DFT results

formula & symmetry & case & theory & result \\
\hline
Ba$_3$GdInS$_6$ & R$\bar{3}$c & T = 300 K & r2SCAN+rVV10 & cubic forces at classical thermal displacements percent of harmonic 18; four phonon percent of heat carrying phonons scattering 4; tunnelling percent of conductivity 11 \\
Sr$_2$Zn$_4$In$_3$Ge & P$\bar{4}$m2 & - & DFT-r2SCAN & unscreened plasma energy of free electrons 5.05 eV; least unscreened plasma energy over polarisations 3.62 eV; lowest plasmon 11.53 eV; plasmonic quality −ε1/ε2 at 633 nm 0.22; sunlight absorbed by an opaque piece 36 %; daylight through a 10 nm film 26 % \\